Calculated properties

BaEuTe2 (space group R-3m)
functional: GGA-PBE
conventional cell volume (hexagonal axes): 472.9 Å³
number of atoms in the cell: 12

AgBiSeTe (space group R3m)
functional: GGA-PBEsol
conventional cell volume (hexagonal axes): 381.9 Å³
number of atoms in the cell: 12

CdBiO2Cl (space group P21/m)
functional: optB86b-vdW
conventional cell volume: 190.5 Å³
number of formula units Z: 2

Y3AuZn2Al3 (space group P-62m)
functional: r2SCAN meta-GGA
conventional cell volume: 182.6 Å³
number of formula units Z: 1
volume per atom: 20.29 Å³